* TiCoAgCu (space group P4mm): OFR2 unit cell volume 54.18 Å³, number of formula units Z 1
* InGa2Al3As6 (space group P3m1): HISS+SOC unit cell volume 281.0 Å³, number of formula units Z 1